Simulation summary

Calculations on CeCo₁₂B₆ (#166) with r²SCAN yield a nearest neighbours (Co–B) of 2.02 Å and a nearest neighbours (Ce–B) of 3.03 Å.
With r²SCAN, we obtain for VZn₂ (#139) a nearest neighbours (V–V) of 2.63 Å and a nearest neighbours (Zn–Zn) of 2.63 Å.
With r2SCAN+rVV10, we obtain for C12H14CoF2N2O8 (C2/m) a nearest neighbours (H–O) of 0.98 Å, a nearest neighbours (H–C) of 1.08 Å, a nearest neighbours (C–O) of 1.26 Å, a nearest neighbours (C–F) of 1.33 Å, a nearest neighbours (N–C) of 1.33 Å and a nearest neighbours (C–C) of 1.38 Å.
With r2SCAN+U, we obtain for Sr₄CoSbO₈ (#65) a nearest neighbours (Co–O) of 1.94 Å, a nearest neighbours (Sb–O) of 1.96 Å and a nearest neighbours (Sr–O) of 2.43 Å.
Calculations on C₁₇H₁₂Cl₅N₄Re (#2) with r2SCAN+rVV10 yield a nearest neighbours (Re–Cl) of 2.35 Å.
With r²SCAN, we obtain for Ni₂PtS₄ (#74) a nearest neighbours (Ni–S) of 2.20 Å and a nearest neighbours (Pt–S) of 2.38 Å.
Calculations on Rb₃CeTb₃Se₈ (#166) with r2SCAN+rVV10 yield a nearest neighbours (Ce–Se) of 2.87 Å, a nearest neighbours (Tb–Se) of 2.88 Å and a nearest neighbours (Rb–Se) of 3.42 Å.
With r2SCAN+U, we obtain for NiMn₄O₈ (#12) a nearest neighbours (Mn–O) of 1.86 Å and a nearest neighbours (Ni–O) of 2.07 Å.
With r²SCAN, we obtain for ZrAgZn (P63/mmc) a nearest neighbours (Ag–Zn) of 2.67 Å and a nearest neighbours (Zr–Zr) of 2.86 Å.
With r²SCAN, we obtain for YMgRh₄Al₂ (#123) a nearest neighbours (Mg–Rh) of 2.65 Å, a nearest neighbours (Rh–Al) of 2.65 Å and a nearest neighbours (Y–Rh) of 2.75 Å.
With r²SCAN, we obtain for Ba₆PdAu₂ (#14) a nearest neighbours (Ba–Pd) of 3.08 Å and a nearest neighbours (Ba–Au) of 3.31 Å.
With r²SCAN, we obtain for Li2PbO3 (C2/c) a nearest neighbours (Li–O) of 2.14 Å and a nearest neighbours (Pb–O) of 2.17 Å.
Calculations on Cu₂V₆O₁₅ (#2) with r2SCAN+U yield a nearest neighbours (V–O) of 1.63 Å and a nearest neighbours (Cu–O) of 1.83 Å.
With r2SCAN+U+rVV10, we obtain for Ca3MnCl8 (R-3m) a nearest neighbours (Mn–Cl) of 2.58 Å and a nearest neighbours (Ca–Cl) of 2.70 Å.
Calculations on NaCu2(SO4)2(OH)·H2O (Cm) with r²SCAN yield a nearest neighbours (H–O) of 0.98 Å, a nearest neighbours (S–O) of 1.45 Å, a nearest neighbours (Cu–O) of 1.93 Å and a nearest neighbours (Na–O) of 2.58 Å.
Calculations on Na2PbNpS4 (P2/m) with r²SCAN yield a nearest neighbours (Np–S) of 2.66 Å, a nearest neighbours (Na–S) of 2.87 Å and a nearest neighbours (Pb–S) of 2.93 Å.
Calculations on Pr₄Mg₅Ge₆ (#36) with r²SCAN yield a nearest neighbours (Ge–Ge) of 2.56 Å, a nearest neighbours (Mg–Ge) of 2.62 Å and a nearest neighbours (Pr–Ge) of 3.05 Å.
Calculations on InCl2 (Pnna) with r2SCAN+rVV10 yield a nearest neighbours (In–Cl) of 2.38 Å.
Calculations on Zr₂CoRh (#26) with r²SCAN yield a nearest neighbours (Zr–Co) of 2.51 Å and a nearest neighbours (Zr–Rh) of 2.65 Å.
With r2SCAN+rVV10, we obtain for CsRbInCl₃ (#12) a nearest neighbours (In–Cl) of 2.78 Å, a nearest neighbours (Rb–Cl) of 3.17 Å and a nearest neighbours (Cs–Cl) of 3.39 Å.
Calculations on Pt7Zn (Fm-3m) with r²SCAN yield a nearest neighbours (Pt–Pt) of 2.77 Å and a nearest neighbours (Pt–Zn) of 2.77 Å.
With r²SCAN, we obtain for In₂TiTa₂S₆ (#12) a nearest neighbours (Ta–S) of 2.43 Å, a nearest neighbours (Ti–S) of 2.44 Å and a nearest neighbours (In–S) of 2.85 Å.
With r²SCAN, we obtain for YRhSbO (P4/nmm) a nearest neighbours (Y–O) of 2.28 Å and a nearest neighbours (Rh–Sb) of 2.57 Å.
Calculations on Na2YPaTe4 (P2/m) with r2SCAN+rVV10 yield a nearest neighbours (Y–Te) of 3.09 Å, a nearest neighbours (Pa–Te) of 3.13 Å and a nearest neighbours (Na–Te) of 3.17 Å.